Na<sub>3</sub>ScGe<sub>2</sub>Se<sub>6</sub> (space group C2) by r²SCAN+rVV10 => net magnetisation per formula unit 0.00 μ_B
La-Zr-Rh compound LaZrRh (space group P4/nmm) by r²SCAN+rVV10 => total spin moment 0.00 μB per formula unit
Ca-Ti-Ag compound CaTi<sub>5</sub>Ag (space group P2<sub>1</sub>/m) by r²SCAN => total spin moment per formula unit 0.17 μB
yttrium scandium bismuth antimonide Y<sub>2</sub>Sc<sub>2</sub>BiSb (space group I4mm) by r²SCAN+rVV10 => total magnetic moment per formula unit 2.85 μB
cadmium zinc telluride Cd<sub>2</sub>ZnTe<sub>3</sub> (space group Cc) by rev-vdW-DF2 => net moment per formula unit 0.00 μB
double perovskite Ca<sub>2</sub>InTaO<sub>6</sub> by HSE06 => net moment 0.00 μB/formula unit
Pr<sub>2</sub>NBrCl<sub>2</sub> (space group Ibam) by r²SCAN+rVV10 (remark: 4f moments left out) => total magnetic moment 0.00 μB per formula unit
Ti-Nb compound TiNb (space group Cmmm) by r²SCAN (remark: the magnetic order is undecided) => total magnetic moment 0.00 μB/formula unit
szomolnokite (FeSO<sub>4</sub>·H<sub>2</sub>O) by PBEsol (remark: in its own antiferromagnetic order) => magnetic moment 0.00 μB per formula unit
Zr<sub>10</sub>Pb<sub>3</sub>B<sub>14</sub>Bi (space group P3m1) by r²SCAN => net moment 0.00 μB/formula unit
La2HfTiO4N2 (space group P21) by r²SCAN => magnetic moment per formula unit 0.00 μB
tin selenide SnSe (space group Pmmn) by r²SCAN => total spin moment 0.00 μB/formula unit
Ir-Au compound Ir<sub>2</sub>Au (space group Fd-3m) by PBEsol => total magnetic moment 0.40 μB/formula unit
sodium zinc chloride Na<sub>2</sub>ZnCl<sub>4</sub> (space group I-42m) by r²SCAN => net magnetic moment 0.00 μB/formula unit
zirconium niobium phosphide Zr<sub>3</sub>NbP<sub>8</sub> (space group Pm) by r²SCAN => total spin moment per formula unit 0.00 μB
Fe-Co compound Fe<sub>7</sub>Co (space group Im-3m) by r²SCAN => total spin moment 19.72 μB/formula unit
2H-BaMnO3 (space group P63/mmc) by LDA (remark: not the ground state) => total magnetic moment 2.94 μB per formula unit
Pr3Pt3Sb4 (space group I-43d) by r²SCAN (remark: 4f moments left out) => net moment per formula unit 0.00 μB
Fe6BP (space group C2) by PBE => total spin moment 11.82 μB/formula unit
lithium manganese tantalum oxide Li<sub>2</sub>MnTa<sub>3</sub>O<sub>8</sub> (space group R3m) by PBE (remark: another spin order may be lower) => magnetic moment per formula unit 4.21 μB
lithium silver niobium oxide Li<sub>3</sub>AgNb<sub>4</sub>O<sub>12</sub> (space group Im-3) by HSE06 => magnetic moment 0.00 μB per formula unit
Co-Ni-Cu compound CoNiCu (space group P3m1) by PBEsol (remark: other calculations of this phase find no net moment) => magnetic moment 2.10 μB per formula unit
gadolinium oxide Gd<sub>2</sub>O<sub>3</sub> (space group Ia-3) by vdW-DF3-opt2 => magnetic moment per formula unit 0.00 μB
AlSi<sub>2</sub>C<sub>2</sub>N (space group P3m1) by r²SCAN+rVV10 => total spin moment 0.00 μB per formula unit